DFT results

1. Ta2VO3 (Imma): GGA-PBE total spin moment 0.00 μB/formula unit
2. PrNiGe3 (I4mm): r²SCAN (remark: 4f moments left out) total spin moment 0.00 μB/formula unit
3. KRbCrF6 (F-43m): HSE (remark: another spin order may be lower) total spin moment 2.00 μB/formula unit
4. Ruddlesden–Popper Sr3V2O7 (I4/mmm): r2SCAN+U+rVV10 total spin moment 0.00 μB/formula unit
5. Sr3Ca6Sn2GeS12 (P3m1): r2SCAN+rVV10 total spin moment 0.00 μB/formula unit
6. CoSn2I6 (C2/m): GGA-PBEsol (remark: another spin order may be lower) total spin moment 3.00 μB/formula unit
7. alpha-BeI2: r2SCAN+rVV10 total spin moment 0.00 μB/formula unit
8. Fe2CoPt2Ni (P4mm): HSE (remark: another spin order may be lower) total spin moment 10.23 μB/formula unit